DFT results

According to PBEsol+DMFT, Mo substituting for Nb in NbFe4Rh [F-43m] (1 in 4) has a maximum dynamically screened moment of a d shell in the paramagnetic state of 1.162 μ_B and an instantaneous d-shell moment (maximum over sites) of 2.072 μ_B.
At the r²SCAN+rVV10 level, amorphous 78.8SiO₂–15.2La₂O₃–6.1Al₂O₃ (mol%) (remark: a learned potential made the glass) shows a material density of 3.613 g/cc, a tensile modulus of 79.272 GPa, an average cation coordination number of 4.840, an avg. bond length of 1.979 Å and an energy of formation ΔEf of -3.216 eV/atom.
At the HSE06 + spin-orbit coupling level, hole carriers in SrMg₂BiSb [P3m1] shows a Seebeck coefficient S at T = 900 K and doping concentration 1e+18 cm⁻³ of 424 uV/K, a Seebeck coefficient S at T = 900 K and doping concentration 1e+19 cm⁻³ of 350 uV/K and a Seebeck coefficient S at T = 900 K and doping concentration 1e+20 cm⁻³ of 176 uV/K.
According to r²SCAN, magnesium scandium sulfide thiospinel (calculated at 300 K) has a cubic-to-harmonic force ratio in percent at classical thermal displacements of 18, a 100 × τ_4ph⁻¹/τ_total⁻¹ for heat-carrying modes of 6 and a percentage of κ_lat carried by phonon coherences of 4.
According to r²SCAN + spin-orbit coupling, hole carriers in CsMgH₃ [R-3m] has a maximum PF/τ at 300 K of 18 ×10¹⁰ W/(m K² s), a maximum PF/τ at 600 K of 36 ×10¹⁰ W/(m K² s) and a maximum PF/τ at 900 K of 44 ×10¹⁰ W/(m K² s).
At the r²SCAN level, Cs₂Sr₂SbAsO₆ [P3] shows a D_calc of 4.65 g/cc, a ΔE vs. competing phases of -10 meV atom⁻¹ and a cohesive energy of 4.47 eV/atom.
At the r²SCAN level, Zn₅GaAl₆ [P2/m] shows a Drude plasma energy ħΩ_p of 10.42 eV, a r.m.s. Fermi speed of 14.3 ×10⁵ m/s, a ρ0λ product of 6.90 ×10⁻¹⁶ Ω m², a minimum plasma frequency of 10.08 eV, a largest intraband plasma frequency of 10.71 eV and a product of bulk resistivity and mean free path (ρ0λ) along the optimal axis of 6.67 ×10⁻¹⁶ Ω m².
According to r²SCAN, Mn3Co2Ge5 [P6/mmm] has an E_f of -0.07 eV/atom.
At the r²SCAN level, Pt₅AgP [P4/mmm] shows a N(EF) including spin-orbit coupling of 0.75 per eV per atom.
At the r²SCAN+D3(BJ)-ATM level, In₄NP₃ [R3m] shows a DOS within ~0.2 eV of EF of 0.044 states/eV per atom.
At the r²SCAN level, Ba₂Ir₂GaSn₃ [Cm] shows a computed bandgap of 0.00 eV.
At the HSE level, the S vacancy (VS) in KCuS [Pnma] (remark: further charges may be stable) shows a trap level Et − Ev (+1/0) of 0.49 eV and a trap depth Ec − Et (+1/0) of 2.45 eV.
At the r²SCAN+rVV10 level, Tb₇MnBr₁₂ [R-3] shows a zz component of the Mn electric-field-gradient tensor in its principal axis system of -0.064 ×10²¹ V/m², an asymmetry parameter of the electric field gradient at Mn of 0.00, a modulus of the manganese nuclear quadrupole coupling e²Qq/h of 0.512 MHz and a maximum manganese nuclear quadrupole resonance (NQR) frequency of 0.154 MHz.
According to PET-OMAD-S (machine-learned potential), GeSiCSn [Cc] (under 5 GPa pressure) has a lowest zone-center optical phonon frequency (negative if imaginary) of 96.72 cm⁻¹.
According to r²SCAN, Ta8Au [I4/mmm] has a total magnetic moment per atom of 0.00 Bohr magnetons per atom.
According to r²SCAN+U+rVV10, C₂H₇K₂NO₁₃V₂ [P-1] has a number of electrons in occupied 2p states per O atom of 4.5, a centroid of the occupied O 2p PDOS (E_VBM = 0) of -3.76 eV, a number of electrons in occupied 2p states per N atom of 3.8, a centroid of the occupied N 2p PDOS (E_VBM = 0) of -7.89 eV, a number of electrons in occupied 1s states per H atom of 0.5 and a centroid of the occupied H 1s PDOS (E_VBM = 0) of -7.04 eV.